DFT results

When tetragonal lead orthostannate (I4/mmm) is calculated with PET-OMAD-S (machine-learned potential), the conventional cell volume (14 atoms) is 210.9 Å³.
When hexagonal NbW$_{2}$CN$_{2}$ (P$\bar{6}$m2) is calculated with DFT (PBE), the unit cell volume is 63.42 Å³ and the number of formula units Z is 1.
We ran HSEsol on cubic K$_{3}$TaS$_{4}$ (potassium tantalum sulfide) (I$\bar{4}$3m) and found that its unit cell volume is 455.5 Å³ and its number of atoms in the cell is 16.
When orthorhombic CdCu$_{2}$O$_{3}$ (cadmium copper oxide) (Pmmn) is calculated with DFT (PBEsol), the unit cell volume (12 atoms) is 141.0 Å³.
We ran SCAN on B3 zinc(II) oxide and found that its cell volume (8 atoms) is 94.54 Å³ and its volume per atom is 11.82 Å³.
We ran r²SCAN+D4 on orthorhombic barium dihydride (Pnma) and found that its unit-cell volume (12 atoms) is 218.2 Å³.
We ran r2SCAN meta-GGA on tetragonal TlHgF$_{2}$ (thallium mercury fluoride) (I4/mmm) and found that its unit cell volume is 317.6 Å³, its number of formula units Z is 4 and its volume per atom is 19.85 Å³.
When alpha-lithium hexahydroaluminate is calculated with HSE06 hybrid DFT, the unit cell volume (hexagonal axes) is 517.2 Å³ and the number of formula units Z is 6.